Calculated properties

Compound	Symmetry	Theory	Result
Ba$_2$TcO$_4$	I4/mmm, tetragonal	SevenNet-l3i5 (machine-learned potential)	unit cell volume 224.7 Å³; number of formula units Z 2
CsAlTe2	C2/m	r²SCAN+rVV10	unit cell volume 633.3 Å³; number of formula units Z 4; volume per atom 39.58 Å³
La$_2$SbO$_5$	P$\bar{1}$, triclinic	r²SCAN+rVV10	unit cell volume (32 atoms) 516.5 Å³
Cu2HgSnTe4	C2	DFT-PBEsol	unit cell volume (Z = 2) 472.4 Å³
BaIrPtO$_6$	P312, trigonal	MACE-MPA-0 (machine-learned potential)	unit cell volume (Z = 1) 143.5 Å³
LiWO3	Pm-3m	DFT (r2SCAN)	unit cell volume 57.76 Å³; number of atoms in the cell 5
CdIn2S4	P-42m	hybrid DFT (HSE06)	unit cell volume 184.0 Å³; number of formula units Z 1
CuCd$_2$GaSe$_4$	I$\bar{4}$, tetragonal	HSE12s	unit cell volume 405.8 Å³; number of formula units Z 2
Tl$_2$HgBiF$_6$	Fm$\bar{3}$m, cubic	PET-MAD-S 1.6 (machine-learned potential)	unit cell volume 840.9 Å³; number of atoms in the cell 40
MoPtAl$_2$	P4/mmm, tetragonal	DFT-PBEsol	unit cell volume (Z = 1) 57.77 Å³
Na$_2$MgZnAs$_2$	P$\bar{4}$m2, tetragonal	DFT-PBEsol	unit cell volume 126.7 Å³; number of formula units Z 1
ZrTiO$_4$	C2/m, monoclinic	DFT-PBE	unit cell volume (24 atoms) 318.5 Å³